Simulation summary

formula, space group, functional, remark, net magnetic moment [μB/formula unit]
HfP, P-6m2, r2SCAN+rVV10, -, 0.8
Al9Mn2Sr, P6/mmm, DFT-PBE, -, 3.0
CuTl2, I4/mcm, DFT-r2SCAN, -, 0.00
alpha-VSr2O4, I4/mmm, DFT-r2SCAN, the magnetic order is undecided, 1.00